DFT results

an independent-particle absorption spectrum (r2SCAN, shifted to HSE06's gap) run on ZnGa4Se5 (P3m1) finished: theoretical blueshift of the optical absorption onset from the electronic band gap = 0.14 eV, birefringence Δn at 589 nm = 0.343, real refractive index (589 nm) = 3.13